r²SCAN gives Ba2In2Al (space group C2/m) a real part of the dielectric function at 633 nm of 3.4 and an imaginary part of the dielectric function at 633 nm of 17.